At the hybrid DFT (HSE06) level, Cu_i in amorphous O0.75W0.25 (mean of the individual site values) (remark: this method failed its lab check; a learned potential made the glass) shows a trap level E_t − E_v (2+/+) of 2.47 eV and a trap depth E_c − E_t (2+/+) of 1.30 eV.